Crystal; Space group; Case; Functional; Remark; Result
C23H27BrO4; P1; -; r2SCAN+rVV10; -; "energy above the ground-state hull 181 meV/atom; cohesive energy (E_coh) 4.78 eV per atom; density ρ 1.46 g/cm^3"
RhNi2La; R-3m, No. 166; -; r2SCAN; -; "main component Vzz of the EFG tensor at Ni 3.13 ×10²¹ V/m²; EFG asymmetry parameter η at the Ni site 0.57; magnitude of the Ni quadrupole coupling constant 12.3 MHz; highest-frequency Ni NQR line 6.46 MHz"
Fe2PtAl; P4/mmm; -; r2SCAN + SOC; -; Pt orbital moment for magnetization along [110] 0.043 μ_B
YKGeSe3; P2_1/m, No. 11; -; r2SCAN+rVV10; -; "hole effective mass along the b axis 0.39 m_e; hole effective mass at 3° from [101] 1.2 m_e; hole effective mass at 11° from [10−1] 12 m_e"
TaLaCa2Se6; R-3, No. 148; -; r2SCAN; -; wavenumber of the lowest-lying optical phonon at the Brillouin zone centre (negative if imaginary) 39.00 cm^-1
AlZn6AgBa2; C2/m, No. 12; -; r2SCAN; -; average volume per atom 23.1 Å³ per atom
Ga2IrRhCa; P4/nmm, No. 129; -; r2SCAN; -; "imaginary part of the interband dielectric function at 0.5 eV 68; imaginary part of the interband dielectric function at 0.75 eV 52; imaginary part of the interband dielectric function at 1 eV 30; imaginary part of the interband dielectric function at 1.25 eV 25; imaginary part of the interband dielectric function at 1.5 eV 31; imaginary part of the interband dielectric function at 2 eV 22"
WNa6P4; P6_3mc, No. 186; p-type conduction; HSE06 + SOC; -; "Seebeck coefficient (1e+18 cm⁻³ doping, 300 K) 702 μV K⁻¹; Seebeck coefficient (1e+19 cm⁻³ doping, 300 K) 503 μV K⁻¹; Seebeck coefficient (1e+20 cm⁻³ doping, 300 K) 306 μV K⁻¹; Seebeck coefficient (1e+21 cm⁻³ doping, 300 K) 111 μV K⁻¹"
K4GeSe4; P-43n, No. 218; selenium-site fluorine (FSe), 24i, frac. coords. 0.1 0.35 0.61, growth conditions minimizing the defect's E_form; r2SCAN+rVV10 with HSE06 band edges; further charges may be stable; "defect formation energy of the +1 charge state for EF at the valence band edge -0.32 eV; defect formation energy of the 0 charge state for EF at the valence band edge 1.64 eV; defect formation energy of the -1 charge state for EF at the valence band edge 3.44 eV"
RbGaGe; P63/mmc; -; SevenNet-0+D3(BJ) (machine-learned potential); -; "isotropic shear modulus μ (Hill approximation) 12.38 GPa; Young's modulus (Voigt–Reuss–Hill average) 32.42 GPa; stiffness matrix element C11 66.60 GPa; stiffness matrix element C12 35.12 GPa; stiffness matrix element C13 12.79 GPa; stiffness matrix element C33 30.86 GPa"
ZnY2Se4 spinel; -; -; r2SCAN+rVV10; -; "number of 4d electrons per yttrium atom in filled states 1.8; number of 3d electrons per zinc atom in filled states 10; Zn 3d-band center vs. VBM (occupied states) -6.50 eV; number of 4p electrons per selenium atom in filled states 4.8; Se 4p-band center vs. VBM (occupied states) -1.94 eV"
Ga3In3AsP5; Pm, No. 6; -; PET-MAD-S 1.6 (machine-learned potential); -; average volume per atom 24.5 Å³ per atom